Compound	Space group	Theory	Cell volume per atom [Å³ per atom]
orthorhombic ScAlSi	#63	hybrid DFT (HSE06)	17.2